[r2SCAN+U] Sr3CrSbO7 (space group No. 107): elastic stiffness constant C11 = 289 GPa, elastic stiffness constant C12 = 59.6 GPa, elastic stiffness constant C13 = 72.7 GPa, elastic stiffness constant C33 = 207 GPa, elastic stiffness constant C44 = 69.3 GPa, elastic stiffness constant C66 = 84.7 GPa
[r2SCAN+rVV10] Cu2CdSnTe2Se2 (space group Fmm2): elastic stiffness constant C44 = 28.6 GPa, elastic stiffness constant C55 = 26.6 GPa, elastic stiffness constant C66 = 12.2 GPa
[r2SCAN meta-GGA] Ca2Pt4Ga3As (space group P-4m2): elastic stiffness constant C11 = 149 GPa, elastic stiffness constant C12 = 85.8 GPa, elastic stiffness constant C13 = 114 GPa, elastic stiffness constant C33 = 164 GPa, elastic stiffness constant C44 = 41.7 GPa, elastic stiffness constant C66 = 29.9 GPa
[r2SCAN+rVV10] C16H15NO2 (space group P-1): elastic stiffness constant C44 = 4.0 GPa, elastic stiffness constant C55 = 2.5 GPa, elastic stiffness constant C66 = 6.4 GPa, elastic stiffness constant C14 = 1.5 GPa, elastic stiffness constant C15 = 0.7 GPa, elastic stiffness constant C16 = 1.6 GPa